Calculated properties

formula; space group; method; calculated band gap [eV]
KTiF4; Pnma; HSE06; 3.50
SrCdGe2As4; P1; HSE06; 0.69
K2Os3VO12; Cm; HSE06; 0.36
cubic ye'elimite (Ca4Al6O12(SO4)); I-43m; HSE06; 5.83